According to r2SCAN+rVV10, I5 Na3 Tl2 (R-3m) has a mean Bader basin volume (Na) of 10.3 Å³, a mean Bader basin volume (Tl) of 33.3 Å³ and a mean Bader basin volume (I) of 53.2 Å³.
At the r2SCAN+U level, K4HgNp3O12 (Im-3m) shows a mean Bader basin volume (K) of 18.4 Å³, a mean Bader basin volume (Hg) of 17.9 Å³, a mean Bader basin volume (Np) of 13.9 Å³ and a mean Bader basin volume (O) of 14.9 Å³.